Simulation summary

With r2SCAN meta-GGA, we obtain for ClCs2LiO (P4/mmm) a unit cell volume (Z = 1) of 138.0 Å³.
Calculations on Hf5Ir3 (P6_3/mcm) with DFT (PBE) yield a cell volume (16 atoms) of 305.3 Å³.